First-principles data

r²SCAN+rVV10 run on olivine cadmium orthogermanate finished: interband spacing to the next-higher band at the electron band edge = 2.16 eV, smallest separation ΔE_min to the next band for near-edge hole states = 0.00 eV, hole effective mass in the lightest direction = 1.08 m_0, highest hole effective mass in any crystal direction = 6.82 m_0, depth of the highest opposite-spin valence state below the valence band maximum = 0.00 eV, energy separation to the next band at the valence band maximum = 0.07 eV